r2SCAN predicts that Pb [Fm-3m] has a unit-cell volume of 125.1 Å³ and a number of atoms in the cell of 4. PET-OMAD-S (machine-learned potential) gives Sn2Ge5S7 [C2/m, No. 12] a unit cell volume (Z = 2) of 572.8 Å³. HSE06 gives Li7Mg3Si2 [P-3m1, No. 164] a cell volume of 205.0 Å³ and a number of formula units Z of 1. r2SCAN predicts that TiFeGa5 [P4/mmm, No. 123] has a unit cell volume of 106.8 Å³ and a number of atoms in the cell of 7. PBE+U gives GdRe4Si2 [P42/mnm] a volume of the unit cell (Z = 2) of 228.2 Å³. r²SCAN+rVV10 gives Sn3F8 [P21/c] a unit-cell volume (Z = 2) of 330.0 Å³ and a volume per atom of 15.00 Å³. optB88-vdW predicts that elpasolite Cs2LiYCl6 [Fm-3m, No. 225] has a unit-cell volume of 1134 Å³, a number of formula units Z of 4 and a volume per atom of 28.36 Å³. r2SCAN predicts that Ca2Pd7Zn10 [R3m, No. 160] has a unit cell volume (hexagonal axes, 57 atoms) of 910.3 Å³. r2SCAN gives GeF3 [P-1, No. 2] a unit cell volume of 214.7 Å³ and a number of formula units Z of 4. r2SCAN predicts that LiNb8O14 [Pmc2_1, No. 26] has a unit cell volume (Z = 2) of 565.3 Å³. r2SCAN gives Li3MnN2 [Ibam, No. 72] a cell volume of 215.8 Å³ and a number of formula units Z of 4. PBEsol predicts that NiGaF6 [R-3, No. 148] (remark: doubtful) has a unit-cell volume (hexagonal axes) of 268.5 Å³ and a number of formula units Z of 3.